Within r2SCAN, IrLaSbO6 (P312, #149) (biaxial ε_∥ = -4.5%, (0001) plane) is found to have a DOS within ~0.2 eV of E_F of 0.545 states/eV per atom, a spin polarisation in the vicinity of the Fermi level of -99.31 %, a highest spin moment of any atom of 0.638 Bohr magnetons, an energy relative to the unstrained structure of 47.99 meV per atom and a mean in-plane stress (negative in compression) of -12.00 GPa.
Within r2SCAN, Ga3RhCo2Hf3 (P-62m, #189) is found to have a mean local plus induced spin moment per Co atom of 0.57 Bohr magnetons.
PtInTeO6 (P42nm) was studied in r2SCAN, where its average Pt Bader charge equals 1.62 e, its average In Bader charge equals 2.02 e, its average Te Bader charge equals 2.96 e and its average O Bader charge equals -1.10 e.
Within a learned potential, amorphous Ge32Si20Sb5Te31S12 is found to have a ρ_mass of 4.393 g/cm³, an atomic number density ρ_0 of 33.781 atoms/nm³ and an average coordination number Z of 3.142.
PbGa2O4 (Ama2) was studied in r2SCAN, where its ΔE_f equals -1.85 eV per atom.
Ga2Pt2PdLa (Cmmm, #65) was studied in r2SCAN, where its EFG tensor eigenvalue V_zz for La equals -2.86 ×10²¹ V/m², its La quadrupolar coupling constant C_Q (absolute value) equals 14.2 MHz, its highest NQR transition frequency for La equals 2.96 MHz, its EFG tensor eigenvalue V_zz for Pd equals -3.02 ×10²¹ V/m² and its (V_xx − V_yy)/V_zz at the Pd site equals 0.12.
Within r2SCAN, Al5Cu2La (Immm, #71) is found to have a DOS(E_F) of 0.29 per eV per atom.
Within HSE06, the (100) facet of orthorhombic perovskite FeNaF3 (d_slab = 8.5 Å) is found to have a γ_surf of 0.46 J m-2.
Within r2SCAN, Co2Ge3 (C2/c, #15) is found to have a mean atomic volume of 14.7 Å3/atom.
ZrC12 (Fm-3m, #225) was studied in HSE06, where its theoretical energy gap equals 0.00 eV.
Within optB88-vdW, CoV7 (I4/mmm, #139) is found to have a mean atomic volume of 12.8 Å3/atom.
K2ZnPo2 (Ibam) was studied in HSE06, where its theoretical min. direct gap equals 2.04 eV, its theoretical E_g^SOC equals 1.28 eV and its theoretical min. direct gap (incl. SOC) equals 1.28 eV.
Within r2SCAN, PdP2O6 (Pmna, #53) is found to have a phonon frequency ω of the mode with the highest Raman intensity of 407 cm-1, an area % of the strongest Raman peak of 28, a Raman efficiency (strongest line) of 150 ×10⁻⁹ per cm per sr, a total Raman efficiency S_tot of 550 ×10⁻⁹ per cm per sr and a mean optical dielectric constant of 3.03.
Fm-3m Co2FeAl(110) on Pm-3m SrTiO3(110) was studied in r2SCAN+rVV10 (remark: this method failed a lab check: work of separation), where its interfacial work of separation equals 1.17 J m-2.
DyCr2Ge2 (I4/mmm) was studied in r2SCAN, where its lightness (L*) equals 76, its a* (CIELAB colour) equals 0.00, its color parameter b* equals 11 and its C*_ab equals 11.
SnGe (P3m1, #156) (at 3 GPa) was studied in LDA (remark: without LO-TO splitting), where its maximum zone-center phonon frequency (no LO-TO splitting) equals 253 cm-1.
Experimentally, SnMgCu2Se4 (I-42m) has a density of 5.197 g/cm³ (tetragonal, X-ray density). stannite-type SnMgCu2Se4 was studied in r2SCAN, where its mass per unit volume equals 5.07 g/cm³ and its cohesion energy equals 3.47 eV per atom.
PbH4Se (Cmcm, #63) was studied in r2SCAN+rVV10 shifted to the HSE06 gap, where its n_a(589 nm) equals 3.46, its RI at 589 nm (along b) equals 2.30 and its c-axis refractive index at 589 nm equals 2.57.
Zr3Sc13 (Amm2, #38) was studied in r2SCAN, where its ΔE_f equals 0.07 eV per atom.
Within r2SCAN+U+rVV10, CrTl2K2Cl6 (C2/m, #12) is found to have a density-of-states mass of conduction electrons of 2.1 mₑ, a CB effective density of states at 300 K of 7.8e+19 cm⁻³, an energy of the next same-spin conduction band above the lowest conduction band of 0.93 eV, an energy offset to the CBM of the other spin channel of 0.89 eV, a hole mass of 33 mₑ and a density-of-states mass m_d* for holes of 10 mₑ.
K2NbO2F3 (Pnma) was studied in r2SCAN, where its splitting of the top two valence bands equals 0.00 eV.
A neutral Ge interstitial in Ca2FeIr4Ge3 (P-4m2) (30-atom cell, from the pure elements) was studied in optPBE-vdW (remark: not the ground state; doubtful: it includes the strain energy of another functional's geometry), where its E_form equals 2.12 eV.
Within r2SCAN, PtRhBa (Imma, #74) (remark: metallic, and in good metals electrons carry most of the heat) is found to have a ratio of bulk modulus to shear modulus of 2.36, a longitudinal speed of sound of 3.89 km s⁻¹, a sound velocity v_T (shear mode) of 2.03 km s⁻¹, an average elastic wave velocity v_m of 2.27 km s⁻¹, a θ_D of 246 K and an amorphous limit of the lattice thermal conductivity of 0.59 W/(m·K).
Within HSE06, Al2MgTeSe3 (P1, #1) is found to have an optical dielectric constant of 5.32, a refractive index (RI) of 2.31, a birefringence of 0.039, a reflectance in the transparent region below the gap of 0.156 and an α_e of 26.5 Å³ per formula unit.
Within r2SCAN+D3(BJ), the (001) facet of Pd3Se4 (C2/m, #12) (d_slab = 11.1 Å) is found to have a γ_surf of 1.22 J m-2.
In experiments on unstrained VB2 (P6/mmm), the band gap is 0 eV (a metal, no gap). Within r2SCAN, AlB2-type VB2 (biaxially strained by -2.4% in the (0001) plane, cell otherwise fixed) is found to have a theoretical energy gap of 0.00 eV.
Within LDA, Ga2SSe2 (R3m, #160) is found to have a theoretical energy gap of 0.00 eV.
Within r2SCAN+U, MoNb3O8 (Cm, #8) (remark: has imaginary modes; without LO-TO splitting) is found to have a maximum zone-center phonon frequency (no LO-TO splitting) of 851 cm-1.
Bi2SnHg (P4/mmm, #123) was studied in HISS, where its DOS within ~0.4 eV of E_F equals 0.428 states/eV per atom.
La2Mg4NiCu (Amm2) was studied in r2SCAN, where its real relative permittivity (n² − k²) at 633 nm equals -9.3 and its ε_2 at 633 nm equals 25.
SrLaInO4 (Pca21) was studied in r2SCAN, where its splitting of the top two valence bands equals 0.00 eV.
Ca3SbAs (Pmmn, #59) was studied in r2SCAN+rVV10, where its first-order pressure coefficient of the electronic gap equals -32.4 meV/GPa, its theoretical band gap volume deformation potential equals 1.37 eV, its theoretical logarithmic volume derivative of the minimum direct bandgap equals 1.37 eV and its B equals 42.4 GPa.